DFT results

HSE gives Y incorporated on the Zr site (YZr) in amorphous ZrO$_{2}$ (remark: this method failed its lab check; a learned potential made the glass; the carrier often lies away from the defect) a standard deviation over sites of the 0/-1 transition level above the valence band edge of 0.15 eV.